First-principles data

MgWO3(TeO3) in R3
functional: r2SCAN+rVV10
work function difference ΔΦ between the two faces of the monolayer: 3.94 eV
monolayer thickness between outermost atomic centers: 2.95 Å
layer strain upon isolation from the bulk: 1.2 %
bulk interlayer spacing: 5.38 Å
nearest atom-pair distance across the interlayer gap: 2.81 Å